compound	symmetry	system	theory	remark	result	experimental value
RbGdTe4	P4/nbm	-	r2SCAN+rVV10	-	nearest neighbours (Te–Te) 2.80 Å; nearest neighbours (Gd–Te) 3.22 Å; nearest neighbours (Rb–Te) 3.74 Å	-
CaW2O6	P1	-	r2SCAN+U	-	density 7.35 g/cm³	-
MnRh3Al2	P-3m1	-	r2SCAN	-	resistivity times mean free path along worst axis 19.6 ×10⁻¹⁶ Ω m²; spin polarisation of current 6 %	-
Y2Ni3ZnSn4	P-4m2	-	r2SCAN	-	field gradient Vzz (Y) 3.37 ×10²¹ V/m²; field gradient's asymmetry (Y) 0.29; field gradient Vzz (Zn) -1.37 ×10²¹ V/m²; field gradient's asymmetry (Zn) 0.00; quadrupole coupling size (Zn) 4.05 MHz; highest NQR line (Zn) 1.21 MHz	-
C24H14F12N4O8Rh2	P-1	-	r2SCAN+rVV10	-	nearest neighbours (C–H) 1.08 Å; nearest neighbours (C–N) 1.17 Å; nearest neighbours (C–O) 1.25 Å; nearest neighbours (C–F) 1.32 Å; nearest neighbours (C–C) 1.36 Å; nearest neighbours (Rh–O) 2.03 Å	-
SbS	P-3m1	-	r2SCAN+rVV10	-	formation energy -0.19 eV/atom	-
SrGa2S4	Fddd	-	r2SCAN	-	mean on site force constant (Sr) 62 N/m; mean on site force constant (Ga) 189 N/m; mean on site force constant (S) 137 N/m	-
Pb2TeI2	R-3m	-	optB88-vdW	-	volume 41.3 Å³/atom	-
Ga2S2Te	I41md	uniaxially strained by +1% along [100]	LAK	-	hole mass (harmonic mean over directions) 1.731 m_e	-
MnCo4	I4/m	(121) surface	RPBE	-	adsorption energy of H by RPBE -0.51 eV; adsorption energy of OH by RPBE -0.34 eV; adsorption energy of H less that of OH by RPBE -0.17 eV	-
Au3Sb2Te2	P-1	-	r2SCAN+rVV10	-	interband ε2 (0.5 eV) 38; interband ε2 (0.75 eV) 39; interband ε2 (1 eV) 36; interband ε2 (1.25 eV) 27; interband ε2 (1.5 eV) 24; interband ε2 (2 eV) 17	-
Na4OI2	I4/mmm	(100) surface, ending in Na4OI2 over Na4OI2	r2SCAN	-	empty surface states below conduction bottom 0.24 eV; tensile surface stress averaged over directions 0.5 N/m	-
GaAl2Sb3	Cc	electrons	r2SCAN + spin-orbit coupling	The undoped crystal's own electrons and holes change the coefficient by 10 μV/K or more up to 10¹⁸ per cm³ at 900 K, and the second set's often at heavier doping and lower temperature too. Those values hang on the gap, and on giving electrons and holes the same relaxation time. r2SCAN usually makes a gap too narrow. HSE06 gives these bands a gap of 1.35 eV	highest power factor over relaxation time (300 K) 28 ×10¹⁰ W/(m K² s); highest power factor over relaxation time (600 K) 66 ×10¹⁰ W/(m K² s); highest power factor over relaxation time (900 K) 110 ×10¹⁰ W/(m K² s)	-
eta-carbide-type Ti3Zn3O	-	-	r2SCAN	-	mean on site force constant (Ti) 157 N/m; mean on site force constant (Zn) 130 N/m; mean on site force constant (O) 182 N/m	-
Tb2SnS5	Pbam	holes	r2SCAN + spin-orbit coupling	The undoped crystal's own electrons and holes change the coefficient by 10 μV/K or more up to 10¹⁹ per cm³ at 600 K and up to 10²⁰ at 900 K, and the second set's often at heavier doping and lower temperature too. Those values, of which some even have their sign reversed, hang on the gap, and on giving electrons and holes the same relaxation time. r2SCAN usually makes a gap too narrow. In the DFT code and without spin-orbit coupling, HSE06 gives these bands a gap of 0.93 eV	Seebeck coefficient at 900 K (doping 1e+18 per cm³) -233 μV/K; Seebeck coefficient at 900 K (doping 1e+19 per cm³) -55 μV/K; Seebeck coefficient at 900 K (doping 1e+20 per cm³) 314 μV/K; Seebeck coefficient at 900 K (doping 1e+21 per cm³) 155 μV/K	-
wurtzite indium(III) antimonide	-	-	r2SCAN	doubtful: the gap is so narrow that the bands may be crossed or inverted	theoretical smallest direct gap 0.053 eV	InSb (cubic, F-43m): band gap = 0.18 eV (300 K)
TmTl(100) (Pm-3m) grown on Cu2ZnGeSe4(001) (I-42m)	-	-	r2SCAN+rVV10	-	shortest distance across 2.67 Å; interface dipole -0.97 eV	-
La3AlO6	Cmc21	Cl_{O} defect, under growth conditions most conducive to the defect, on the 4a site at (0, 0.45, 0.69)	r2SCAN with HSE06 band edges	further charges may be stable	formation energy with Fermi level in mid gap 0.47 eV	-
NaSrP3O9	P-1	-	r2SCAN	-	shear modulus 28.3 GPa; Young's modulus 71.9 GPa; Poisson ratio 0.27; density 3.13 g/cm³; hydrostatic bulk modulus 49.6 GPa; universal anisotropy index 1.4	-
B1 neodymium monoselenide	-	-	r2SCAN+rVV10	-	states at the Fermi level per eV per atom of its element (Nd 5d) 0.81; states at the Fermi level per eV per atom of its element (Se 4p) 0.086	-
barium trisulfide (BaS3)	P-421m	-	r2SCAN+rVV10 shifted to the HSE06 gap	-	refractive index at 589 nm (across c) 2.59; refractive index at 589 nm (along c) 2.41	-
NaLiNbCl6	P-31c	-	r2SCAN+rVV10	-	field gradient Vzz (Cl) 8.34 ×10²¹ V/m²; field gradient's asymmetry (Cl) 0.58; quadrupole coupling size (Cl) 16.5 MHz; highest NQR line (Cl) 8.69 MHz	-
AuInTe2	I-42m	evaluated at temperature T = 300 K	r2SCAN+rVV10	-	lattice thermal conductivity (a) 2.3 W/(m K); lattice thermal conductivity (b) 2.3 W/(m K); lattice thermal conductivity (c) 0.72 W/(m K)	-
TiCoBi	F-43m	evaluated at temperature T = 600 K	r2SCAN	-	cubic forces at classical thermal displacements percent of harmonic 20; four phonon percent of heat carrying phonons scattering 20; tunnelling percent of conductivity 1	-